Simulation summary

Cs2NaCoH6 (P-3m1)
functional: DFT (r2SCAN)
shortest Co–H bond length: 1.57 angstrom
shortest Na–H bond length: 2.24 angstrom
shortest Cs–H bond length: 3.04 angstrom